Simulation summary

crystal	symmetry	case	functional	index of refraction n at a wavelength of 589 nm accounting for electron-hole attraction
TlSnBr3	R-3, No. 148	-	HSE06+BSE	2.678
RbAlO2	I-42d	-	HSE06+BSE	1.744
Ca2ThS4	Cmmm	-3% uniaxial strain along [001]	HSE06+BSE	2.446